Computed values

CaCuO₂ (space group Cmmm) was studied in DFT-r2SCAN, where its Cu NQCC (absolute value) equals 2.99 MHz and its max. NQR freq. (Cu) equals 1.49 MHz.
The (001) face of KMgAs (space group P4/nmm) was studied in DFT-r2SCAN, where its E_vac − E_VBM equals 2.08 eV.
Pb₄ZnSeTe₄ (space group I4/mmm) was studied in SevenNet-l3i5 (machine-learned potential), where its frequency of the lowest Γ-point optical mode (negative values denote imaginary frequencies) equals -122.9 cm-1.
AgCu₈ (space group C2/m) was studied in GFN1-xTB (tight binding), where its structural energy difference relative to the I4/mmm form equals -21.30 meV atom⁻¹.